First-principles data

r²SCAN gives cerium manganese germanide (CeMnGe) (P4/nmm) a quadrupole coupling size (Ge) of 13.1 MHz and a highest NQR line (Ge) of 2.18 MHz.

r2SCAN+rVV10 predicts that cesium silver vanadium telluride (Cs2Ag2VTe4) (C222) has a quadrupole coupling size (V) of 4.77 MHz, a highest NQR line (V) of 1.02 MHz, a field gradient Vzz (Te) of 7.51 ×10²¹ V/m² and a field gradient's asymmetry (Te) of 0.59.

r2SCAN+rVV10 predicts that C7H9Br4NTi (Aea2) has a quadrupole coupling size (Ti) of 32.5 MHz and a highest NQR line (Ti) of 6.93 MHz.

r²SCAN gives Ta2CoB2 (Immm) a quadrupole coupling size (Co) of 22.2 MHz, a highest NQR line (Co) of 4.46 MHz, a field gradient Vzz (B) of 0.50 ×10²¹ V/m², a field gradient's asymmetry (B) of 0.54, a quadrupole coupling size (B) of 0.487 MHz and a highest NQR line (B) of 0.255 MHz.

r2SCAN+rVV10 gives lanthanum zinc iodide (La2Zn2I) (R-3m) a quadrupole coupling size (Zn) of 19.0 MHz, a highest NQR line (Zn) of 5.69 MHz, a field gradient Vzz (I) of 0.94 ×10²¹ V/m², a field gradient's asymmetry (I) of 0.00, a quadrupole coupling size (I) of 15.6 MHz and a highest NQR line (I) of 4.69 MHz.

r²SCAN gives hafnium zirconium copper antimonide (Hf3Zr3CuSb2) (P-62m) a quadrupole coupling size (Zr) of 13.7 MHz, a highest NQR line (Zr) of 4.00 MHz, a field gradient Vzz (Cu) of -0.96 ×10²¹ V/m², a field gradient's asymmetry (Cu) of 0.00, a quadrupole coupling size (Cu) of 5.13 MHz and a highest NQR line (Cu) of 2.56 MHz.

r2SCAN+U predicts that potassium chromium fluoride (KCrF6) (R-3) has a quadrupole coupling size (Cr) of 45.5 MHz, a highest NQR line (Cr) of 22.7 MHz, a field gradient Vzz (F) of 9.62 ×10²¹ V/m² and a field gradient's asymmetry (F) of 0.46.

r²SCAN predicts that scandium hafnium phosphide (ScHfP2) (I41/amd) has a quadrupole coupling size (Hf) of 114 MHz, a highest NQR line (Hf) of 24.4 MHz, a field gradient Vzz (P) of -0.24 ×10²¹ V/m² and a field gradient's asymmetry (P) of 0.55.